Simulation summary

Calculations on CaB$_2$O$_4$ (space group C2) with DFT (r2SCAN) yield a total magnetic moment of 0.00 μB/formula unit.
With rVV10, we obtain for Zr$_2$TiCo$_6$Sn$_3$ (space group Immm) (remark: another spin order may be lower) a total magnetic moment of 6.07 μB/formula unit.
Calculations on Ba$_7$Pt$_3$ (space group P6$_3$mc) with DFT (r2SCAN) yield a total magnetic moment of 0.41 μB/formula unit.
With DFT (r2SCAN), we obtain for NaCdPO$_4$ (space group Pnma) a total magnetic moment of 0.00 μB/formula unit.
Calculations on RbPo$_2$ (space group I4/mmm) with r2SCAN+rVV10 yield a total magnetic moment of 0.00 μB/formula unit.
Calculations on FeCo3 (space group Cmmm) with DFT-LDA (remark: another spin order may be lower) yield a total magnetic moment of 4.90 μB/formula unit.
With DFT (PBE), we obtain for FeRuSi$_2$ (space group Fm$\bar{3}$m) a total magnetic moment of 0.00 μB/formula unit.
Calculations on Sr2FeO3F (space group P4/nmm) with r2SCAN+U yield a total magnetic moment of 0.00 μB/formula unit.
Calculations on Fe$_2$Co$_2$Ni$_3$Pt (space group Fmmm) with MVS (remark: another spin order may be lower) yield a total magnetic moment of 12.25 μB/formula unit.
With PBEsol+SOC, we obtain for CsCl-type PuS (remark: another spin order may be lower) a total magnetic moment of 5.42 μB/formula unit.
With DFT (r2SCAN), we obtain for HgPb$_3$Sn$_2$ (space group P$\bar{6}$2m) a total magnetic moment of 0.00 μB/formula unit.
With DFT (r2SCAN), we obtain for Ca(N3)2 (space group Fddd) a total magnetic moment of 0.00 μB/formula unit.
With DFT (r2SCAN), we obtain for K3FeO3 (space group C2/m) a total magnetic moment of 0.00 μB/formula unit.
With DFT (r2SCAN), we obtain for Sr$_3$CaPt (space group Cm) a total magnetic moment of 0.00 μB/formula unit.
Calculations on Hf$_2$VSe$_4$Te$_2$ (space group P3m1) with optB88-vdW (remark: another spin order may be lower) yield a total magnetic moment of 1.20 μB/formula unit.
Calculations on IrCoGe (space group P4/nmm) with WC (remark: another spin order may be lower) yield a total magnetic moment of 1.30 μB/formula unit.
With DFT (r2SCAN), we obtain for NdB$_3$O$_6$ (space group C2/c) (remark: other calculations of this phase find no net moment) a total magnetic moment of 3.0 μB/formula unit.
With r2SCAN+rVV10, we obtain for MgHg$_3$Se$_4$ (space group I$\bar{4}$2m) a total magnetic moment of 0.00 μB/formula unit.
Calculations on HfS$_2$ (space group P6$_3$/mmc) with r2SCAN+D4 yield a total magnetic moment of 0.00 μB/formula unit.
Calculations on Zr2Co2Ag (space group Immm) with hybrid DFT (HSE06) (remark: doubtful: it relaxed to a cell whose proportions differ from the given one's by over 8%; another spin order may be lower) yield a total magnetic moment of 1.34 μB/formula unit.
Calculations on Cu$_2$CoGeO$_5$ (space group C2/m) with DFT (r2SCAN) (remark: doubtful; another spin order may be lower) yield a total magnetic moment of 5.00 μB/formula unit.
Calculations on LiNpO$_2$(AsO$_4$) (space group P$\bar{1}$) with DFT (r2SCAN) yield a total magnetic moment of 1.00 μB/formula unit.
With DFT (r2SCAN), we obtain for La$_4$PdCu$_3$ (space group Pmm2) a total magnetic moment of 0.27 μB/formula unit.
With r2SCANh, we obtain for delafossite CuFeO$_2$ (remark: in its own antiferromagnetic order) a total magnetic moment of 0.00 μB/formula unit.